GeSi₃ (space group No. 156) / PET-MAD-S 1.6 (machine-learned potential) / unit-cell volume: 83.09 Å³ / number of formula units Z: 1 / volume per atom: 20.77 Å³
HfNbS₆Zr (space group No. 146) / rVV10 / unit-cell volume (hexagonal axes): 587.1 Å³ / number of atoms in the cell: 27